Computed values

Task: estimate the r2SCAN meta-GGA result for the (103) facet of Ru<sub>4</sub>AlGe<sub>3</sub> (space group P4/mmm, #123).
Answer: vacuum work function 4.59 eV

Q: What does r2SCAN meta-GGA give for the (30-1) surface of Ta2Nb5W5 (space group C2/m)?
A: The vacuum work function is 4.70 eV.